Q: What does HSE06+D3 give for orthorhombic AsCr (remark: in its own antiferromagnetic order)?
A: The total spin moment per formula unit is 0.00 μB.

Q: What does DFT (r2SCAN) give for MgPtIn (space group Pnma)?
A: The total spin moment per formula unit is 0.00 μB.

Q: What does DFT-PBE give for Pb4O3I2 (space group C222)?
A: The total spin moment per formula unit is 0.00 μB.

Q: What does DFT (r2SCAN) give for monoclinic Al13Fe4 (remark: the magnetic order is undecided)?
A: The total spin moment per formula unit is 0.00 μB.

Q: What does TM give for Sc3FeRh2 (space group P4/mmm)?
A: The total spin moment per formula unit is 0.00 μB.

Task: estimate the r²SCAN+U result for Cl10Cs3Np2O (space group C2/m, #12).
Answer: total spin moment per formula unit 5.00 μB

Q: What does r²SCAN+rVV10 give for Li2SrOsCl8 (space group P-1)?
A: The total spin moment per formula unit is 0.00 μB.

Task: estimate the DFT (r2SCAN) result for Mn2V4O13 (space group Fmmm) (remark: another spin order may be lower).
Answer: total spin moment per formula unit 8.00 μB

Q: What does r²SCAN+rVV10 give for B2F2NbTi (space group P3m1, #156)?
A: The total spin moment per formula unit is 0.00 μB.

Task: estimate the DFT (r2SCAN) result for WMnIr6 intermetallic (space group P-6m2, #187).
Answer: total spin moment per formula unit 0.00 μB

Task: estimate the DFT (r2SCAN) result for GdNiSn4Ge2 (gadolinium nickel tin germanide) (space group R-3m, #166) (remark: another spin order may be lower).
Answer: total spin moment per formula unit 7.15 μB

Task: estimate the DFT (r2SCAN) result for AsNU (space group P4/nmm, #129).
Answer: total spin moment per formula unit 1.00 μB

Q: What does r²SCAN+rVV10 give for Pr6MoO12 (space group R-3) (remark: 4f moments left out)?
A: The total spin moment per formula unit is 0.00 μB.

Task: estimate the DFT (r2SCAN) result for Ti2FeCo6Ge3 (titanium iron cobalt germanide) (space group Immm, #71).
Answer: total spin moment per formula unit 10.00 μB

Q: What does DFT (r2SCAN) give for MgRhSi (space group Pnma)?
A: The total spin moment per formula unit is 0.00 μB.

Task: estimate the r²SCAN+rVV10 result for RuSiO5 (space group P1).
Answer: total spin moment per formula unit 0.13 μB

Q: What does r²SCAN+rVV10 give for Ho2ZnSb4 (holmium zinc antimonide) (space group P-4m2, #115) (remark: 4f moments left out)?
A: The total spin moment per formula unit is 0.00 μB.

Task: estimate the DFT (r2SCAN) result for W6GaSi (tungsten gallium silicide) (space group Pmma, #51).
Answer: total spin moment per formula unit 0.00 μB

Task: estimate the DFT-PBE result for K2NaCrF6 (space group Fm-3m).
Answer: total spin moment per formula unit 3.0 μB

Q: What does DFT-PBEsol give for wurtzite FLi?
A: The total spin moment per formula unit is 0.00 μB.

Task: estimate the DFT (r2SCAN) result for BiCuOS (space group P4/nmm, #129).
Answer: total spin moment per formula unit 0.00 μB

Q: What does r²SCAN+rVV10 give for TlMo3Te3 (thallium molybdenum telluride) (space group P63/m, #176)?
A: The total spin moment per formula unit is 0.00 μB.

Q: What does DFT (r2SCAN) give for AlAsCuO (space group P4/nmm, #129)?
A: The total spin moment per formula unit is 0.00 μB.

Q: What does DFT-PBEsol give for WCoRh intermetallic (space group Imm2, #44) (remark: another spin order may be lower)?
A: The total spin moment per formula unit is 0.61 μB.